| Formula | Space group | Method | Result |
|---|---|---|---|
| trigonal Ga4Al2N3P3 | P3m1 | PET-OMAD-S (machine-learned potential) | volume of the conventional unit cell 181.1 Å³; number of formula units Z 1 |
| orthorhombic Ba2Al2Se5 | Pbca | r2SCAN+rVV10 | volume of the conventional unit cell (Z = 8) 2059 Å³; volume per atom 28.60 Å³ |
| Pt | Fm-3m | SevenNet-0 (machine-learned potential) | volume of the unit cell (4 atoms) 63.00 Å³ |
| tetragonal AgCu4 | P4/nmm | PET-OMAD-S (machine-learned potential) | unit cell volume (Z = 2) 124.3 Å³ |
| hexagonal ordered W0.25Mo0.75N | P-6m2 | PET-MAD-S 1.6 (machine-learned potential) | volume of the conventional unit cell (8 atoms) 80.51 Å³ |
| KNi2Se2 | I4/mmm | r²SCAN | unit-cell volume 199.3 Å³; number of atoms in the cell 10 |
| VCoSi | F-43m | MS2 | unit-cell volume 156.4 Å³; number of atoms in the cell 12; volume per atom 13.03 Å³ |
| tetragonal Ta8Ir | I4/mmm | optB86b-vdW | unit cell volume 312.3 Å³; number of atoms in the cell 18 |
| tetragonal Hf2Cu2GeSiSb2 | P-4m2 | r2SCAN+SOC | volume of the conventional unit cell 146.2 Å³; number of formula units Z 1 |
| trigonal BaTiAsPO8 | P3 | LDA | unit-cell volume 159.4 Å³; number of atoms in the cell 12; volume per atom 13.29 Å³ |
| tetragonal ZrNbAl | I4/mmm | r²SCAN | unit cell volume (Z = 4) 233.3 Å³; volume per atom 19.44 Å³ |
| tetragonal AgCuTeO | P4/nmm | r²SCAN | conventional cell volume (Z = 2) 154.7 Å³ |
| tetragonal Sr2Pt3LiSb4 | P-4m2 | PET-OMat-S (machine-learned potential) | unit cell volume (Z = 1) 240.1 Å³ |
| orthorhombic KAuCl2 | Amm2 | PBEsol | unit-cell volume 200.5 Å³; number of formula units Z 2; volume per atom 25.07 Å³ |
| monoclinic HfNbW4Zr2Si8 | Pm | PBEsol | unit cell volume 244.3 Å³; number of atoms in the cell 16; volume per atom 15.27 Å³ |
| trigonal PdCuSb2 | P-3m1 | r2SCAN+rVV10 | conventional cell volume 79.00 Å³; number of atoms in the cell 4; volume per atom 19.75 Å³ |
| cubic K2HfNbO6 | Fm-3m | r²SCAN | conventional cell volume (40 atoms) 540.3 Å³ |
| tetragonal La5Au4Zn | P4/mmm | r²SCAN | volume of the unit cell (Z = 1) 267.5 Å³ |
| tetragonal Cd2SiS4 | I-42m | PET-OMat-S (machine-learned potential) | volume of the unit cell 357.6 Å³; number of atoms in the cell 14 |
| tetragonal CuGa3P2Se2 | P-4m2 | MS1 | volume of the conventional unit cell (8 atoms) 169.4 Å³; volume per atom 21.17 Å³ |
| tetragonal WNi2Ir | I4/mmm | r²SCAN | unit cell volume 101.5 Å³; number of formula units Z 2 |
| triclinic C12H15ClN4O7 | P-1 | r2SCAN+rVV10 | cell volume 720.7 Å³; number of formula units Z 2; volume per atom 9.240 Å³ |
| monoclinic Sn3Se7 | C2/m | r2SCAN+rVV10 | volume of the unit cell 1094 Å³; number of atoms in the cell 40 |
| Cs2Cl | R-3m | vdW-DF-cx | unit-cell volume (hexagonal axes, 18 atoms) 1114 Å³; volume per atom 61.89 Å³ |